Q: What does r²SCAN give for As3P (space group Pmm2, orthorhombic)?
A: The color coordinate L* is 80, the CIELAB a* (+ red, − green) is -1, the b* coordinate in CIELAB colour space is -2 and the CIELAB chroma is 2.

Q: What does r²SCAN give for ZrFeNiAl (space group F-43m, cubic)?
A: The color coordinate L* is 74, the CIELAB a* (+ red, − green) is 2, the b* coordinate in CIELAB colour space is 3 and the CIELAB chroma is 4.